Simulation summary

AlSiO3 in P-31m, (10-10) surface; r2SCAN; VBM depth below vacuum 6.10 eV
Ga2SrS4 in Cccm; r2SCAN; B0 39 GPa
La3Ga2 in P4/mbm; r2SCAN; Ga 4p electron count per atom (filled states) 2.2; centroid of the occupied Ga 4p PDOS (EF = 0) -1.24 eV
AlNi3Y2 in P6_3/mmc; r2SCAN; EFG tensor eigenvalue Vzz for Al -0.52 ×10²¹ V/m²; electric field gradient asymmetry η at the aluminum nucleus 0.00; Al quadrupolar coupling magnitude 1.85 MHz; maximum aluminum nuclear quadrupole resonance (NQR) frequency 0.554 MHz
Ir6NiCr5 in Immm; r2SCAN; bulk resistivity times mean free path along the axis where the product is largest 20.8 ×10⁻¹⁶ Ω m²
HgBaO2 in R-3m; Boltzmann equation in the hybrid HSE06; off-diagonal fraction κOD/κL at 300 K from phonon Boltzmann transport at the HSE06 level 1.81 %; ratio of maximum to minimum directional lattice thermal conductivity at 300 K from the Boltzmann transport equation with HSE06 1.74; lattice thermal conductivity along the least conductive direction at 300 K (BTE, HSE06) 5.68 W m-1 K-1; HSE06 mean relative line width of the phonon modes at 300 K from the Peierls-Boltzmann equation 3.82 %; average lattice thermal conductivity at 300 K (HSE06) 7.08 W m-1 K-1
Ga2Ni6O7 in Fm-3m; r2SCAN; theoretical band gap Eg 0.00 eV
MnY4OSe6 in P6_3mc; r2SCAN; ΔEf -2.18 eV atom⁻¹
Ba4ZrV3O12 in C2; r2SCAN+U; theoretical band gap Eg 0.88 eV
Fe2HPO3F2 in Pnma; r2SCAN+U; maximum integrated spin magnetization within an atomic sphere 3.48 μB; average spin splitting in the highest 1 eV of occupied states 0.001 eV; average spin splitting in the lowest 1 eV of unoccupied states 0.008 eV; relative energy of the lowest-lying non-altermagnetic spin structure (lowest altermagnet taken as zero) 0.1 meV per magnetic atom
Ga2PSb in Pmc2_1; r2SCAN; ΔEf -0.32 eV atom⁻¹
ScSe2 in C2/m; r2SCAN; elastic stiffness constant C46 4.1 GPa
PdRuLa3 in P-1; r2SCAN; B0 43 GPa
MnTiSi2 in Pbam, (110)-oriented surface, 2 Si termination above 2 Ti; r2SCAN; direction-averaged surface stress (tensile positive) 1.5 N/m
glassy HfO2, F in an interstitial position; HSE06 (remark: this method missed its lab check; a learned potential made the glass); standard deviation of the vertical 0 → -1 trap level above the valence band edge, taken over sites 0.21 eV
SrCF in C2/m, (010)-oriented surface, t_film = 4.1 Å; HSE06; theoretical smallest direct gap 4.705 eV